Within GGA-PBEsol, BaSi in Cmcm, #63 is found to have a unit cell volume of 240.3 Å³ and a number of atoms in the cell of 8. BaHoNi2O5 in P4/mmm, #123 was studied in r²SCAN, where its unit cell volume equals 109.2 Å³ and its number of formula units Z equals 1. NdCoAsO in P4/nmm, #129 was studied in r²SCAN, where its conventional cell volume equals 132.5 Å³ and its number of formula units Z equals 2. TiSnS4 in P2221 was studied in PET-MAD-S 1.6 (machine-learned potential), where its unit cell volume (12 atoms) equals 326.0 Å³. Within SevenNet-0 (machine-learned potential), MnV2 in I41/amd, #141 is found to have a cell volume (Z = 4) of 157.8 Å³. Al2SeS in P-3m1, #164 was studied in PET-OMAD-S+D3(BJ) (machine-learned potential), where its conventional cell volume equals 175.0 Å³ and its number of atoms in the cell equals 8. Within MACE-MPA-0 (machine-learned potential), Pb2ZrHfO6 in Pmm2, #25 is found to have a unit-cell volume of 148.8 Å³, a number of formula units Z of 1 and a volume per atom of 14.88 Å³. Within vdW-DF3-opt2, Pd3InC in Pm-3m, #221 is found to have a volume of the unit cell (Z = 1) of 72.89 Å³. Within MACE-MPA-0+D3(BJ) (machine-learned potential), CuSbI4 in P2/m, #10 is found to have a volume of the conventional unit cell (6 atoms) of 205.3 Å³ and a volume per atom of 34.22 Å³. Within GGA-PBEsol, NaSbTe2 in R-3m, #166 is found to have a cell volume V (hexagonal axes, Z = 3) of 371.2 Å³. VCuAl in P63/mmc, #194 was studied in r²SCAN, where its cell volume (6 atoms) equals 82.68 Å³. Fr3CsPt2H4 in Amm2, #38 was studied in GGA-PBEsol, where its unit cell volume equals 514.5 Å³ and its number of atoms in the cell equals 20. Within r²SCAN, VPd2Au in Fmmm, #69 is found to have a unit cell volume (16 atoms) of 244.3 Å³. BaSnF6 in R-3, #148 was studied in rev-vdW-DF2, where its conventional cell volume (hexagonal axes) equals 354.5 Å³, its number of atoms in the cell equals 24 and its volume per atom equals 14.77 Å³. Within r²SCAN, LaZn4Pd in F-43m is found to have a volume of the conventional unit cell (Z = 4) of 422.0 Å³. GdCuAs2 in P4/nmm was studied in r²SCAN, where its cell volume V (Z = 2) equals 152.2 Å³. Pb7CuSn24Te32 in Cm, #8 was studied in HSEsol, where its cell volume equals 4063 Å³ and its number of atoms in the cell equals 128. CsCl-type YZn was studied in r²SCAN, where its cell volume V (Z = 1) equals 45.25 Å³ and its volume per atom equals 22.63 Å³. Ag4Sn3Se8 in R-3m, #166 was studied in r²SCAN+rVV10, where its conventional cell volume (hexagonal axes) equals 1103 Å³ and its number of formula units Z equals 3. Within r²SCAN+rVV10, KIr2B2 in I4/mmm, #139 is found to have a unit cell volume of 178.7 Å³, a number of atoms in the cell of 10 and a volume per atom of 17.87 Å³. Li2NbAsO6 in R-3, #148 was studied in r²SCANh, where its unit cell volume (hexagonal axes) equals 283.2 Å³ and its number of atoms in the cell equals 30. SrGa4 in Fmmm, #69 was studied in r²SCAN, where its unit-cell volume equals 419.1 Å³, its number of formula units Z equals 4 and its volume per atom equals 20.95 Å³. Within GGA-PBE, SnSi4CGe4 in R3m, #160 is found to have a unit-cell volume (hexagonal axes) of 633.2 Å³ and a number of formula units Z of 3. Within r²SCAN, RuO2 in P42/mnm, #136 is found to have a cell volume V of 62.35 Å³ and a number of formula units Z of 2.